Simulation summary

According to r2SCAN meta-GGA, SrPdCuAl (R3m) has a computed energy gap of 0.00 eV.
At the HSE06 hybrid DFT level, Cs2Ca2NpS6 (C2/m) shows a computed energy gap of 1.87 eV.
At the GW (G0W0 from r2SCAN) level, hexagonal SrNiO3 (P63/mmc) shows a computed energy gap of 2.81 eV.
According to HSE06 hybrid DFT, Pb3ZnS4 (P4/mmm, #123) has a computed energy gap of 0.78 eV.